KAg3Se2 (C2/m) / PET-OMAD-S (machine-learned potential) / unit-cell volume: 553.4 Å³ / number of atoms in the cell: 24
BaY2O2 (I4/mmm) / r2SCAN+rVV10 / unit-cell volume (Z = 2): 287.5 Å³
Hg1 I6 K2 Pb1 (P1) / r2SCAN+rVV10 / unit-cell volume (10 atoms): 438.9 Å³ / volume per atom: 43.89 Å³
Ca1 P2 Pd2 (P4/mmm) / HSE06 / unit-cell volume (5 atoms): 84.05 Å³
Ac2 Na1 Os1 Se6 (Fm-3m) / r2SCAN / unit-cell volume (40 atoms): 1022 Å³
K4 Pb1 Se2 Sn1 Te2 (Pm) / PBEsol / unit-cell volume (Z = 1): 392.4 Å³
B2 Ga1 In1 N4 (I-42m) / r2SCAN / unit-cell volume: 147.6 Å³ / number of formula units Z: 2
Fe1 Ge1 Li1 Nb1 (F-43m) / r2SCAN / unit-cell volume: 201.8 Å³ / number of formula units Z: 4
Co1 O5 Sc1 Sr2 (Ima2) / PBE+U / unit-cell volume (Z = 4): 523.1 Å³
Ac1 Pt2 Sr1 (Amm2) / r2SCAN / unit-cell volume (Z = 2): 215.9 Å³
Ba3Pd6In5 (Immm) / r2SCAN / unit-cell volume (28 atoms): 672.0 Å³
Ge2 Pb1 Si1 Te5 (P3m1) / rev-vdW-DF2 / unit-cell volume: 257.8 Å³ / number of atoms in the cell: 9
Ba2 Bi1 In1 S5 (Cmc2<sub>1</sub>) / PBEsol / unit-cell volume: 953.3 Å³ / number of atoms in the cell: 36
Ba1 I1 Se1 (Immm) / PBEsol / unit-cell volume (Z = 4): 470.8 Å³
Ge3 Si1 (P3m1) / GFN1-xTB (tight binding) / unit-cell volume: 189.1 Å³ / number of formula units Z: 2 / volume per atom: 23.63 Å³
CaHgMo2O8 (P-1) / r2SCAN+rVV10 / unit-cell volume (24 atoms): 306.5 Å³